DFT results

intermetallic VWIr6 in P-6m2, 193Ir Mössbauer spectrum by r2SCAN → site-averaged isomer shift δIS (rel. to Ir metal) 0.54 mm/s
Y2MnIr3Ge4 (yttrium manganese iridium germanide) in P-4m2, 193Ir Mössbauer spectrum by r2SCAN → site-averaged isomer shift δIS (rel. to Ir metal) 0.45 mm/s